{"formula": "SrPd4Cu2Ga", "sg": "R-3m", "xc": "DFT-r2SCAN", "Fermi-level DOS projected onto Sr 4d orbitals (per eV per Sr atom)": 0.20, "Fermi-level DOS projected onto Pd 4d orbitals (per eV per Pd atom)": 0.14, "Fermi-level DOS projected onto Cu 3d orbitals (per eV per Cu atom)": 0.082, "Fermi-level DOS projected onto Ga 4s orbitals (per eV per Ga atom)": 0.082, "Fermi-level DOS projected onto Ga 4p orbitals (per eV per Ga atom)": 0.32}
{"formula": "rhombohedral Pd₃Cd₂In₂", "sg": "R3̄m", "xc": "DFT-r2SCAN", "Fermi-level DOS projected onto Pd 4d orbitals (per eV per Pd atom)": 0.17, "Fermi-level DOS projected onto Cd 4d orbitals (per eV per Cd atom)": 0.007, "Fermi-level DOS projected onto In 5s orbitals (per eV per In atom)": 0.074, "Fermi-level DOS projected onto In 5p orbitals (per eV per In atom)": 0.41}
{"formula": "rhombohedral La₂Rh₃As", "sg": "R3̄m", "xc": "DFT-r2SCAN", "Fermi-level DOS projected onto La 5d orbitals (per eV per La atom)": 0.73, "Fermi-level DOS projected onto La 4f orbitals (per eV per La atom)": 0.10, "Fermi-level DOS projected onto Rh 4d orbitals (per eV per Rh atom)": 0.42, "Fermi-level DOS projected onto As 4s orbitals (per eV per As atom)": 0.11, "Fermi-level DOS projected onto As 4p orbitals (per eV per As atom)": 0.19}
{"formula": "orthorhombic Sc₂PdCuGa₄", "sg": "Amm2", "xc": "DFT-r2SCAN", "Fermi-level DOS projected onto Sc 3d orbitals (per eV per Sc atom)": 0.62, "Fermi-level DOS projected onto Pd 4d orbitals (per eV per Pd atom)": 0.10, "Fermi-level DOS projected onto Cu 3d orbitals (per eV per Cu atom)": 0.079, "Fermi-level DOS projected onto Ga 4s orbitals (per eV per Ga atom)": 0.018, "Fermi-level DOS projected onto Ga 4p orbitals (per eV per Ga atom)": 0.17}
{"formula": "orthorhombic FrCuAmS₃", "sg": "Cmcm", "xc": "r2SCAN+rVV10", "Fermi-level DOS projected onto Cu 3d orbitals (per eV per Cu atom)": 0.31, "Fermi-level DOS projected onto Am 6d orbitals (per eV per Am atom)": 0.077, "Fermi-level DOS projected onto Am 5f orbitals (per eV per Am atom)": 1.13, "Fermi-level DOS projected onto S 3p orbitals (per eV per S atom)": 0.29}
{"formula": "monoclinic MnAu₂Br₆", "sg": "C2/c", "xc": "r2SCAN+U+rVV10", "Fermi-level DOS projected onto Mn 3d orbitals (per eV per Mn atom)": 0.24, "Fermi-level DOS projected onto Au 5d orbitals (per eV per Au atom)": 0.63, "Fermi-level DOS projected onto Br 4p orbitals (per eV per Br atom)": 0.48}
{"formula": "trigonal ordered Sr₀.₅Ca₀.₅Si₂", "sg": "P3̄m1", "xc": "DFT-r2SCAN", "Fermi-level DOS projected onto Sr 4d orbitals (per eV per Sr atom)": 0.18, "Fermi-level DOS projected onto Ca 3d orbitals (per eV per Ca atom)": 0.17, "Fermi-level DOS projected onto Si 3p orbitals (per eV per Si atom)": 0.10}
{"formula": "orthorhombic Ti₄Mo₃Ni", "sg": "Pmmm", "xc": "DFT-r2SCAN", "Fermi-level DOS projected onto Ti 3d orbitals (per eV per Ti atom)": 0.91, "Fermi-level DOS projected onto Mo 4d orbitals (per eV per Mo atom)": 1.12, "Fermi-level DOS projected onto Ni 3d orbitals (per eV per Ni atom)": 0.37}
{"formula": "hexagonal CaAgAl", "sg": "P6̄2m", "xc": "DFT-r2SCAN", "Fermi-level DOS projected onto Ca 3d orbitals (per eV per Ca atom)": 0.51, "Fermi-level DOS projected onto Ag 4d orbitals (per eV per Ag atom)": 0.049, "Fermi-level DOS projected onto Al 3p orbitals (per eV per Al atom)": 0.49}
{"formula": "rhombohedral Ag₇PdF₁₂", "sg": "R3̄", "xc": "DFT-r2SCAN", "Fermi-level DOS projected onto Ag 4d orbitals (per eV per Ag atom)": 0.44, "Fermi-level DOS projected onto Pd 4d orbitals (per eV per Pd atom)": 0.042, "Fermi-level DOS projected onto F 2p orbitals (per eV per F atom)": 0.13}
{"formula": "rhombohedral Sc₄Ni₃Pt", "sg": "R3̄m", "xc": "DFT-r2SCAN", "Fermi-level DOS projected onto Sc 3d orbitals (per eV per Sc atom)": 0.55, "Fermi-level DOS projected onto Ni 3d orbitals (per eV per Ni atom)": 0.53, "Fermi-level DOS projected onto Pt 5d orbitals (per eV per Pt atom)": 0.18}
{"formula": "monoclinic NaAg₂IrCl₈", "sg": "P2/m", "xc": "r2SCAN+rVV10", "Fermi-level DOS projected onto Ag 4d orbitals (per eV per Ag atom)": 0.52, "Fermi-level DOS projected onto Ir 5d orbitals (per eV per Ir atom)": 2.02, "Fermi-level DOS projected onto Cl 3p orbitals (per eV per Cl atom)": 0.41}
{"formula": "orthorhombic GeAsTe₂", "sg": "Pmmm", "xc": "r2SCAN+rVV10", "Fermi-level DOS projected onto Ge 4s orbitals (per eV per Ge atom)": 0.067, "Fermi-level DOS projected onto Ge 4p orbitals (per eV per Ge atom)": 0.36, "Fermi-level DOS projected onto As 4s orbitals (per eV per As atom)": 0.022, "Fermi-level DOS projected onto As 4p orbitals (per eV per As atom)": 0.83, "Fermi-level DOS projected onto Te 5s orbitals (per eV per Te atom)": 0.054, "Fermi-level DOS projected onto Te 5p orbitals (per eV per Te atom)": 0.23}
{"formula": "monoclinic Hf₂ZrTaN₄", "sg": "P2/m", "xc": "DFT-r2SCAN", "Fermi-level DOS projected onto Hf 5d orbitals (per eV per Hf atom)": 0.36, "Fermi-level DOS projected onto Zr 4d orbitals (per eV per Zr atom)": 0.54, "Fermi-level DOS projected onto Ta 5d orbitals (per eV per Ta atom)": 0.88, "Fermi-level DOS projected onto N 2p orbitals (per eV per N atom)": 0.12}
{"formula": "tetragonal Hf₂TaRu₅B₂", "sg": "P4/mbm", "xc": "DFT-r2SCAN", "Fermi-level DOS projected onto Hf 5d orbitals (per eV per Hf atom)": 0.24, "Fermi-level DOS projected onto Ta 5d orbitals (per eV per Ta atom)": 0.18, "Fermi-level DOS projected onto Ru 4d orbitals (per eV per Ru atom)": 0.30, "Fermi-level DOS projected onto B 2p orbitals (per eV per B atom)": 0.12}
{"formula": "tetragonal LaIrSb", "sg": "I4₁md", "xc": "r2SCAN+rVV10", "Fermi-level DOS projected onto La 5d orbitals (per eV per La atom)": 0.30, "Fermi-level DOS projected onto La 4f orbitals (per eV per La atom)": 0.074, "Fermi-level DOS projected onto Ir 5d orbitals (per eV per Ir atom)": 0.48, "Fermi-level DOS projected onto Sb 5s orbitals (per eV per Sb atom)": 0.026, "Fermi-level DOS projected onto Sb 5p orbitals (per eV per Sb atom)": 0.35}
{"formula": "hexagonal ThHg₃", "sg": "P6₃/mmc", "xc": "DFT-r2SCAN", "Fermi-level DOS projected onto Th 6d orbitals (per eV per Th atom)": 1.00, "Fermi-level DOS projected onto Th 5f orbitals (per eV per Th atom)": 0.34, "Fermi-level DOS projected onto Hg 5d orbitals (per eV per Hg atom)": 0.023}
{"formula": "orthorhombic NiPd₅Cu₂", "sg": "Pbam", "xc": "DFT-r2SCAN", "Fermi-level DOS projected onto Ni 3d orbitals (per eV per Ni atom)": 0.72, "Fermi-level DOS projected onto Pd 4d orbitals (per eV per Pd atom)": 0.65, "Fermi-level DOS projected onto Cu 3d orbitals (per eV per Cu atom)": 0.18}
{"formula": "tetragonal SrLa₂In₉", "sg": "P4/mmm", "xc": "DFT-r2SCAN", "Fermi-level DOS projected onto Sr 4d orbitals (per eV per Sr atom)": 0.56, "Fermi-level DOS projected onto La 5d orbitals (per eV per La atom)": 0.67, "Fermi-level DOS projected onto La 4f orbitals (per eV per La atom)": 0.14, "Fermi-level DOS projected onto In 5s orbitals (per eV per In atom)": 0.10, "Fermi-level DOS projected onto In 5p orbitals (per eV per In atom)": 0.36}
{"formula": "FeRh5Ga4", "sg": "P4/mmm", "xc": "DFT-r2SCAN", "Fermi-level DOS projected onto Fe 3d orbitals (per eV per Fe atom)": 0.70, "Fermi-level DOS projected onto Rh 4d orbitals (per eV per Rh atom)": 0.33, "Fermi-level DOS projected onto Ga 4s orbitals (per eV per Ga atom)": 0.048, "Fermi-level DOS projected onto Ga 4p orbitals (per eV per Ga atom)": 0.11}
{"formula": "rhombohedral LiCa₂Rh₃", "sg": "R3̄m", "xc": "DFT-r2SCAN", "Fermi-level DOS projected onto Ca 3d orbitals (per eV per Ca atom)": 0.11, "Fermi-level DOS projected onto Rh 4d orbitals (per eV per Rh atom)": 1.01}
{"formula": "hexagonal Ti₆CoTe₂", "sg": "P6̄2m", "xc": "DFT-r2SCAN", "Fermi-level DOS projected onto Ti 3d orbitals (per eV per Ti atom)": 0.97, "Fermi-level DOS projected onto Co 3d orbitals (per eV per Co atom)": 0.55, "Fermi-level DOS projected onto Te 5s orbitals (per eV per Te atom)": 0.006, "Fermi-level DOS projected onto Te 5p orbitals (per eV per Te atom)": 0.028}
{"formula": "Y2Au4InGa3", "sg": "P-4m2", "xc": "DFT-r2SCAN", "Fermi-level DOS projected onto Y 4d orbitals (per eV per Y atom)": 0.84, "Fermi-level DOS projected onto Au 5d orbitals (per eV per Au atom)": 0.11, "Fermi-level DOS projected onto In 5s orbitals (per eV per In atom)": 0.035, "Fermi-level DOS projected onto In 5p orbitals (per eV per In atom)": 0.32, "Fermi-level DOS projected onto Ga 4s orbitals (per eV per Ga atom)": 0.042, "Fermi-level DOS projected onto Ga 4p orbitals (per eV per Ga atom)": 0.44}
{"formula": "rhombohedral YSc₂Pd₄In", "sg": "R3̄m", "xc": "DFT-r2SCAN", "Fermi-level DOS projected onto Y 4d orbitals (per eV per Y atom)": 0.61, "Fermi-level DOS projected onto Sc 3d orbitals (per eV per Sc atom)": 0.68, "Fermi-level DOS projected onto Pd 4d orbitals (per eV per Pd atom)": 0.19, "Fermi-level DOS projected onto In 5s orbitals (per eV per In atom)": 0.087, "Fermi-level DOS projected onto In 5p orbitals (per eV per In atom)": 0.46}
{"formula": "tetragonal Mn₃CoIr₁₂", "sg": "P4/mmm", "xc": "DFT-r2SCAN", "Fermi-level DOS projected onto Mn 3d orbitals (per eV per Mn atom)": 0.55, "Fermi-level DOS projected onto Co 3d orbitals (per eV per Co atom)": 0.73, "Fermi-level DOS projected onto Ir 5d orbitals (per eV per Ir atom)": 0.87}
{"formula": "Ti6TaIr5", "sg": "Cmmm", "xc": "DFT-r2SCAN", "Fermi-level DOS projected onto Ti 3d orbitals (per eV per Ti atom)": 0.51, "Fermi-level DOS projected onto Ta 5d orbitals (per eV per Ta atom)": 0.23, "Fermi-level DOS projected onto Ir 5d orbitals (per eV per Ir atom)": 0.33}
{"formula": "Au2SnP2", "sg": "Cmcm", "xc": "DFT-r2SCAN", "Fermi-level DOS projected onto Au 5d orbitals (per eV per Au atom)": 0.094, "Fermi-level DOS projected onto Sn 5s orbitals (per eV per Sn atom)": 0.071, "Fermi-level DOS projected onto Sn 5p orbitals (per eV per Sn atom)": 0.78, "Fermi-level DOS projected onto P 3p orbitals (per eV per P atom)": 0.17}
{"formula": "orthorhombic BaPd₅Ge₂", "sg": "Immm", "xc": "DFT-r2SCAN", "Fermi-level DOS projected onto Ba 5d orbitals (per eV per Ba atom)": 0.56, "Fermi-level DOS projected onto Pd 4d orbitals (per eV per Pd atom)": 0.27, "Fermi-level DOS projected onto Ge 4s orbitals (per eV per Ge atom)": 0.033, "Fermi-level DOS projected onto Ge 4p orbitals (per eV per Ge atom)": 0.63}
{"formula": "monoclinic Sr₂Ca₃Zn₄", "sg": "P2₁/c", "xc": "DFT-r2SCAN", "Fermi-level DOS projected onto Sr 4d orbitals (per eV per Sr atom)": 1.06, "Fermi-level DOS projected onto Ca 3d orbitals (per eV per Ca atom)": 0.84, "Fermi-level DOS projected onto Zn 3d orbitals (per eV per Zn atom)": 0.005}
{"formula": "hexagonal ZrRhAu", "sg": "P6₃/mmc", "xc": "DFT-r2SCAN", "Fermi-level DOS projected onto Zr 4d orbitals (per eV per Zr atom)": 0.80, "Fermi-level DOS projected onto Rh 4d orbitals (per eV per Rh atom)": 0.29, "Fermi-level DOS projected onto Au 5d orbitals (per eV per Au atom)": 0.16}
{"formula": "tetragonal TbNiSb₂", "sg": "P4/nmm", "xc": "DFT-r2SCAN", "Fermi-level DOS projected onto Tb 5d orbitals (per eV per Tb atom)": 0.52, "Fermi-level DOS projected onto Ni 3d orbitals (per eV per Ni atom)": 0.79, "Fermi-level DOS projected onto Sb 5s orbitals (per eV per Sb atom)": 0.031, "Fermi-level DOS projected onto Sb 5p orbitals (per eV per Sb atom)": 0.37}
{"formula": "monoclinic Ni₄Ge₃As₉", "sg": "Cm", "xc": "DFT-r2SCAN", "Fermi-level DOS projected onto Ni 3d orbitals (per eV per Ni atom)": 0.37, "Fermi-level DOS projected onto Ge 4s orbitals (per eV per Ge atom)": 0.019, "Fermi-level DOS projected onto Ge 4p orbitals (per eV per Ge atom)": 0.15, "Fermi-level DOS projected onto As 4s orbitals (per eV per As atom)": 0.053, "Fermi-level DOS projected onto As 4p orbitals (per eV per As atom)": 0.17}